Calculated properties

When WO3 (space group P63/mcm) is calculated with DFT-HSE06, the optical dielectric constant is 4.61, the RI is 2.15, the birefringence is 0.232, the reflectance R (hν < E$_{g}$) is 0.133 and the high-frequency polarizability α$_{∞}$ is 7.83 Å³ per formula unit. Measurements on WO3 (P21/c) find an electronic permittivity of 5 (300 K), a refractive index of 2.5 (single crystal, 298 K, mean of principal indices, modified Chaulnes method) and a size of the birefringence of 0.42 (single crystal, 298 K, maximum birefringence, modified Chaulnes method).
When La in place of Ge or Si at the interface of SiO2 on Si0.5Ge0.5(001) (0.81×10¹⁴ per cm²) is calculated with DFT-r2SCAN (remark: an idealized interface; this method failed its lab check), the energy of segregation to the interface from within Si$_{0.5}$Ge$_{0.5}$ is -3.37 eV.
When MgInTiCl6 (space group Cc) is calculated with r2SCAN+U+rVV10, the absolute value of eQV_zz/h at the indium nucleus is 35.5 MHz, the highest In NQR frequency is 5.91 MHz, the Ti-site V$_{zz}$ is 8.67 ×10²¹ V/m², the EFG asymmetry parameter η at the Ti site is 0.43, the absolute value of eQV_zz/h at the titanium nucleus is 51.8 MHz and the highest Ti NQR frequency is 10.9 MHz.
When LiTl3Sb2Se6 (space group C2/m) is calculated with r2SCAN+rVV10, the computed band-gap energy (incl. SOC) is 0.00 eV.
When the point defect $\mathrm{N_{O}}$ in ordered Hf$_{0.75}$Ti$_{0.25}$O$_{2}$ (space group P-1) (site multiplicity 2, Wyckoff letter i, coordinates 0.04, 0.03, 0.62) is calculated with r2SCAN with HSE06 band edges (remark: further charges may be stable), the E$_{ZPL}$ (electron capture, initial charge 0) is 3.17 eV, the reorganization energy for electron capture by the q = 0 defect is 1.20 eV, the ⟨ħω⟩ (e⁻ capture, initial q = 0) is 59 meV, the lower bound on the Huang–Rhys factor S for electron capture in charge state 0 is 20.2 and the emission peak energy for radiative electron capture in charge state 0 is 1.97 eV.
We ran DFT-r2SCAN on PuPdPb (space group P6$_{3}$/mmc) and found that its size of the spin moment per plutonium atom with spin-orbit interaction included is 4.98 μB.
We ran r2SCAN+U on CsCaUBr$_{6}$ (space group P-31c) and found that its computed minimum direct band gap is 2.54 eV and its computed band-gap energy (incl. SOC) is 2.29 eV.
We ran DFT-PBEsol on the (001) surface of Ir2Co5 (space group C2/m) (16.8 Å film) and found that its WF is 4.78 eV.
When La$_{2}$Fe$_{17}$ (space group R-3m) is calculated with DFT-PBEsol, the volume per atom is 12.9 A^3/atom.
When Ba$_{5}$Mg (space group P4/mmm) is calculated with DFT-HSE06 (remark: doubtful: it includes the strain energy of another functional's geometry), the ΔH$_{f}$ is -0.01 eV/atom.
When AgGaP$_{2}$S$_{6}$ (space group C2) is calculated with r2SCAN+rVV10 and r2SCAN (remark: signs depend on the cell's orientation), the piezoelectric coefficient e14 is -0.02 C m⁻², the piezoelectric coefficient e16 is -0.08 C m⁻², the piezoelectric coefficient e21 is -0.09 C m⁻², the piezoelectric coefficient e22 is 0.07 C m⁻², the piezoelectric coefficient e23 is 0.02 C m⁻² and the piezoelectric coefficient e25 is 0.01 C m⁻².
We ran r2SCAN+U on Rb$_{3}$PuCl$_{6}$ (space group P2$_{1}$/c) and found that its size of the spin moment per plutonium atom with spin-orbit interaction included is 4.55 μB and its total spin moment (SOC included) is 4.85 μB per formula unit.